| Compound | Space group | Case | Functional | Result |
|---|---|---|---|---|
| La₃Cu₃BiSb₃ | R3c, No. 161 | - | r2SCAN meta-GGA | density 8.00 g/cm³; energy above competing phases 15 meV/atom; cohesive energy 4.24 eV/atom |
| ordered GaSe₀.₅S₀.₅ | R3m, No. 160 | +1% [1-100] uniaxial strain, lateral dimensions fixed | DFT-LDA | energy relative to the unstrained cell 0.776 meV/atom; uniaxial stress, positive in tension 1.105 GPa |